Simulation summary

DFT-r2SCAN run on rhombohedral Ag12Te6Se [No. 148] finished: formation energy per atom = -0.1 eV per atom
DFT-r2SCAN run on monoclinic BaTa2O6 [No. 12] finished: formation energy per atom = -3.2 eV per atom